Simulation summary

Be$_3$Co$_4$As [Im-3m, No. 229]; DFT (r2SCAN); volume of the conventional unit cell: 148.8 Å³; number of formula units Z: 2
ZrMg$_2$O$_4$ [P4$_1$22, No. 91]; hybrid DFT (HSE06); volume of the conventional unit cell (Z = 4): 329.3 Å³
Hf$_2$CdTeO$_8$ [Cmmm, No. 65]; DFT (r2SCAN); volume of the conventional unit cell (24 atoms): 300.0 Å³
wurtzite ZnTe; PET-OMat-S+D3(BJ) (machine-learned potential); volume of the conventional unit cell (4 atoms): 112.9 Å³
GaAlPt [F-43m, No. 216]; DFT (r2SCAN); volume of the conventional unit cell (12 atoms): 206.6 Å³
SnNaCl$_3$ [Cmc2$_1$, No. 36]; r²SCAN+rVV10; volume of the conventional unit cell: 547.0 Å³; number of atoms in the cell: 20
CdSnMg$_2$Se$_4$ [C2/m, No. 12]; DFT (r2SCAN); volume of the conventional unit cell (16 atoms): 366.3 Å³
CaMg14Zr [P-6m2]; DFT (PBEsol); volume of the conventional unit cell (Z = 1): 373.2 Å³
ZnPbS$_2$ [R-3m, No. 166]; hybrid DFT (HSE06); volume of the conventional unit cell (hexagonal axes): 252.7 Å³; number of formula units Z: 3; volume per atom: 21.06 Å³
CrNb9O7 [P4/mmm]; DFT (r2SCAN); volume of the conventional unit cell: 222.9 Å³; number of formula units Z: 1
MnGeS$_3$ [Cmcm, No. 63]; DFT (PBEsol); volume of the conventional unit cell (Z = 4): 339.3 Å³; volume per atom: 16.97 Å³
Al$_2$AuCuS$_4$ [I-42m, No. 121]; DFT (r2SCAN); volume of the conventional unit cell: 312.5 Å³; number of formula units Z: 2
rutile CrO2 [P42/mnm]; B3LYP; volume of the conventional unit cell: 57.24 Å³; number of formula units Z: 2; volume per atom: 9.540 Å³
WIrO$_6$ [R-3, No. 148]; DFT (r2SCAN); volume of the conventional unit cell (hexagonal axes): 314.2 Å³; number of atoms in the cell: 24
Sn2(BF4)F3 [Cc]; r²SCAN+rVV10; volume of the conventional unit cell: 580.0 Å³; number of formula units Z: 4; volume per atom: 14.50 Å³
CsCl-type CsBr [Pm-3m, No. 221]; MACE-MPA-0 (machine-learned potential); volume of the conventional unit cell (Z = 1): 84.42 Å³